Computed values

Compound & Space group & Functional & Result \\
\hline
Zr2Te3 & P21/m, no. 11 & r2SCAN+rVV10 & elastic shear modulus 30.2 GPa; E 74.9 GPa; Poisson's ratio σ 0.24; ρ_calc 6.56 g/cc; inverse volume compressibility 47.8 GPa; universal anisotropy index A^U 0.50 \\
NaCeSn2Br8 & P2/m, no. 10 & r2SCAN+U shifted to the HSE06 gap & principal refractive index at 589 nm (35° from a) 2.01; index of refraction for b-polarized light (589 nm) 2.03; refractive index (589 nm, 36° from c) 2.04 \\
InSbS & C2/m, no. 12 & HSE06+SOC & intrinsic conductivity normalised by the relaxation time τ at 900 K 0.0016 ×10¹⁸ per Ω m s \\
VIr4Zn3 & Pmmn & r2SCAN & bulk modulus 249 GPa \\